Computed values

At the DFT (PBEsol) level, Mo<sub>4</sub>Pt (#166) shows a volume of the conventional unit cell (hexagonal axes, Z = 3) of 229.9 Å³.
At the SCAN level, w-AlN shows a volume of the unit cell (Z = 2) of 41.62 Å³.
According to rVV10, Ta<sub>2</sub>Pd (#140) has a unit cell volume (12 atoms) of 215.6 Å³.
According to r2SCAN+rVV10, SrZrSe<sub>3</sub> (#62) has a cell volume V (Z = 4) of 516.0 Å³.
According to r2SCAN+rVV10, K<sub>2</sub>In<sub>3</sub>GaBr<sub>6</sub> (#12) has a volume of the unit cell (24 atoms) of 823.7 Å³ and a volume per atom of 34.32 Å³.
At the hybrid DFT (HSE06) level, cubic KTaO<sub>3</sub> shows a unit cell volume of 63.42 Å³ and a number of atoms in the cell of 5.
At the HSEsol level, Cu<sub>8</sub>In<sub>7</sub>AlSe<sub>8</sub>S<sub>8</sub> (#5) shows a unit cell volume of 1406 Å³ and a number of atoms in the cell of 64.
At the PBE0 level, monoclinic Al<sub>2</sub>Mo<sub>3</sub>O<sub>12</sub> shows a unit cell volume (Z = 8) of 2089 Å³ and a volume per atom of 15.36 Å³.
At the r2SCAN+rVV10 level, Rb3Zn4InF12 (Im-3m) shows a cell volume V (40 atoms) of 546.8 Å³.
According to PBE+U, Sr<sub>3</sub>MnSb<sub>2</sub>O<sub>9</sub> (#194) has a volume of the conventional unit cell of 431.7 Å³, a number of atoms in the cell of 30 and a volume per atom of 14.39 Å³.
According to SevenNet-l3i5 (machine-learned potential), Ru<sub>2</sub>CoAl<sub>3</sub> (#65) has a unit cell volume of 156.3 Å³, a number of atoms in the cell of 12 and a volume per atom of 13.02 Å³.
At the rigid-ion Morse (force field) level, Ba<sub>6</sub>SnSiO<sub>10</sub> (#121) shows a conventional cell volume of 645.8 Å³, a number of formula units Z of 2 and a volume per atom of 17.94 Å³.